Compound  Symmetry  Functional  Net magnetic moment [μB per formula unit]
Sr7PdGa16Te16Se16  P2  HSEsol  0.00